Mg2SSe (P-4m2), -1.2% uniaxial strain along [001]
functional: DD-PBE0
computed smallest direct gap: 4.380 eV